{"compound": "amorphous Zr65Ba19Ti16 oxide", "method": "r²SCAN+rVV10", "remark": "a learned potential made the glass", "material density [g/cm3]": 5.20}
{"compound": "GeSb4Se7", "space_group": "C2/m, No. 12", "method": "vdW-DF-cx", "D_calc [g/cm3]": 5.83, "ΔE vs. competing phases [meV/atom]": 31}
{"compound": "CaNb6Ga", "space_group": "P4/nmm", "method": "DFT (r2SCAN)", "D_calc [g/cm3]": 7.12, "ΔE vs. competing phases [meV/atom]": 45, "cohesion energy [eV atom⁻¹]": 5.54, "electronic density of states at the Fermi level N(E_F) [per eV per atom]": 1.14}
{"compound": "N8NbTi7", "space_group": "Fm-3m, No. 225", "method": "r²SCAN+rVV10", "D_calc [g/cm3]": 5.84, "ΔE vs. competing phases [meV/atom]": 26, "cohesion energy [eV atom⁻¹]": 6.89, "electronic density of states at the Fermi level N(E_F) [per eV per atom]": 0.39}